DFT results

| formula | space group | method | largest electrons' part of the Pockels coefficient [pm/V] |
|---|---|---|---|
| Ba$_3$LaTa$_3$O$_{12}$ | R3m | r2SCAN | 0.42 |
| Ag3VO4 | I-42m | r2SCAN | 1.81 |